DFT results

We ran r²SCAN+rVV10 on CsNbN$_2$ [No. 227] and found that its density is 4.83 g/cm^3, its energy above the convex hull of competing phases is 16 meV per atom and its cohesive energy is 5.33 eV/atom. When ZrPdP [No. 189] is calculated with r2SCAN, the density is 7.89 g/cm^3, the energy above the convex hull of competing phases is 50 meV per atom, the cohesive energy is 5.53 eV/atom and the total DOS at the Fermi energy is 0.68 per eV per atom. When TlAgCdSe$_2$ [No. 26] is calculated with r²SCAN+rVV10, the density is 7.46 g/cm^3, the energy above the convex hull of competing phases is 48 meV per atom and the cohesive energy is 2.88 eV/atom. When Ba$_3$NiRu$_2$O$_9$ [No. 194] is calculated with r2SCAN, the density is 6.73 g/cm^3, the energy above the convex hull of competing phases is -66 meV per atom and the cohesive energy is 5.34 eV/atom. When Ni$_3$O$_3$(OH) [No. 74] is calculated with r²SCAN+U, the density is 5.64 g/cm^3 and the energy above the convex hull of competing phases is 25 meV per atom. When Pd$_9$B [No. 162] is calculated with PBEsol, the density is 11.53 g/cm^3 and the total DOS at the Fermi energy is 1.36 per eV per atom. We ran r2SCAN on EuHfZr2N4 [R3m] and found that its density is 9.19 g/cm^3, its energy above the convex hull of competing phases is 6 meV per atom, its cohesive energy is 6.73 eV/atom and its total DOS at the Fermi energy is 0.29 per eV per atom. When TlBiO2(NO3)2 [Pba2] is calculated with r²SCAN+rVV10, the density is 6.65 g/cm^3, the energy above the convex hull of competing phases is 32 meV per atom and the cohesive energy is 3.75 eV/atom. We ran r²SCAN+rVV10 on Na$_2$PbCl$_6$ [No. 162] and found that its density is 3.37 g/cm^3, its energy above the convex hull of competing phases is 63 meV per atom and its cohesive energy is 2.90 eV/atom. When SrAg$_2$Ge$_2$ [No. 139] is calculated with PBEsol, the density is 7.147 g/cm^3, the average nearest-neighbor distance is 2.711 Å, the lattice constant a is 4.419 Å, the lattice parameter c is 10.67 Å and the average nearest-neighbor distance at the 5-coordinate Ge site is 2.601 Å. In the lab, SrAg2Ge2 (I4/mmm) shows a = 4.45, c = 10.85 Å (ThCr2Si2 type). When Th$_2$Zn$_{17}$ [No. 166] is calculated with r2SCAN, the density is 8.63 g/cm^3, the energy above the convex hull of competing phases is -21 meV per atom, the cohesive energy is 2.20 eV/atom and the total DOS at the Fermi energy is 0.21 per eV per atom. When InAl3P4 [P-4m2] is calculated with PBEsol, the density is 3.073 g/cm^3, the average nearest-neighbor distance is 2.393 Å, the lattice constant a is 3.938 Å, the lattice parameter c is 11.14 Å and the average nearest-neighbor distance at the 4-coordinate Al site is 2.379 Å. When Hf$_2$Zr$_2$C$_3$Cl$_2$ [No. 164] is calculated with r²SCAN+rVV10, the density is 7.66 g/cm^3, the energy above the convex hull of competing phases is 22 meV per atom, the cohesive energy is 7.15 eV/atom and the total DOS at the Fermi energy is 0.16 per eV per atom. When Li3LaBi2 [P-3m1] is calculated with r2SCAN, the density is 6.50 g/cm^3, the energy above the convex hull of competing phases is -28 meV per atom and the cohesive energy is 3.09 eV/atom. We ran r2SCAN on Zr$_5$MnSb$_3$ [No. 189] and found that its density is 7.64 g/cm^3, its energy above the convex hull of competing phases is 56 meV per atom, its cohesive energy is 5.02 eV/atom and its total DOS at the Fermi energy is 0.56 per eV per atom. We ran r²SCAN+rVV10 on Ta$_2$NiTe$_3$ [No. 11] and found that its density is 9.09 g/cm^3, its energy above the convex hull of competing phases is 167 meV per atom, its cohesive energy is 5.09 eV/atom and its total DOS at the Fermi energy is 0.59 per eV per atom.